Computed values

## CaAl₂Si₂ (space group P-3m1)
PET-OMAD-S (machine-learned potential) results
third-law entropy at 298.15 K: 126.15 J/(mol K)

## 2H-SiC (space group P6₃mc), at 2 gigapascals
DFT (PBEsol) results
third-law entropy at 298.15 K: 17.074 J/(mol K)
observed: SiC (phase not stated) at ambient pressure: standard entropy = 16.61 J/(mol K) (298.15 K)